DFT results

Task: estimate the r²SCAN+rVV10 result for C4H10CdN6OS2 (P2/c).
Answer: formation energy relative to the convex hull 152 meV/atom, E_coh per atom 4.13 eV/atom and volumetric mass density 2.07 g/cc

Task: estimate the r2SCAN meta-GGA result for Y2HfO5 (Cmcm) (at 300 K).
Answer: lattice component of thermal conductivity (κl) 10 W/m·K, isotopically pure κph 10 W/m·K, κph with boundary scattering for 100 nm grains 6.1 W/m·K, lattice thermal diffusivity (D_lat) 4.8 mm²/s, isochoric volumetric heat capacity 2.11 MJ/(m³ K) and heat-capacity-weighted anharmonic linewidth (% of frequency) 1.7

Task: estimate the r²SCAN+rVV10 result for monolayer α-In2Se3 (octahedral In down) on CoSi2(111) (remark: the sheet didn't stay whole).
Answer: unrelaxed W_sep 1.265 J/m2, interface distance d 2.101 Å, work function Φ of the contact 5.223 eV and vacuum level shift on adding the 2D layer -1.203 eV

Q: What does r2SCAN meta-GGA give for rhombohedral Fe3Ce4B6 (R-3m, no. 166)?
A: The calculated electronic band gap is 0.00 eV.